MnFe2PtCo2 (P2/m) / DFT-PBEsol (remark: another spin order may be lower) / net moment 12.99 μB/formula unit
Sr2AlSbO6 (C2/m) / DFT (r2SCAN) / net magnetic moment per f.u. 0.00 μB
Y3AuAl5 (P-62m) / DFT (r2SCAN) / total spin moment 0.00 μB/formula unit
thallium iodide (TlI) (Fm-3m) / DFT (r2SCAN) / magnetic moment per formula unit 0.00 μB
Rh3Be4 (C2/m) / DFT (r2SCAN) / total magnetic moment 0.00 μB/formula unit
Y4Sc3Pd2 (C2/m) / DFT (r2SCAN) / total spin moment per formula unit 0.00 μB
FeRe2N3 (P4/mmm) / DFT (r2SCAN) / total spin moment per formula unit 0.00 μB
Mn5RuN2 (Cmmm) / DFT (r2SCAN) (remark: the magnetic order is undecided) / magnetic moment 3.72 μB per formula unit
Tl2MnGeTe4 (I-42m) / r2SCAN+rVV10 / net magnetic moment per f.u. 0.00 μB
yttrium chromate(VI) (Y2Cr3O12) (R3) / r2SCAN+U / total magnetic moment per formula unit 0.00 μB
ZrTi2H4 (Fd-3m) / DFT-PBEsol / total magnetic moment 0.00 μB/formula unit
ZrAl2Ge (I-4m2) / DFT (r2SCAN) / net magnetic moment per f.u. 0.00 μB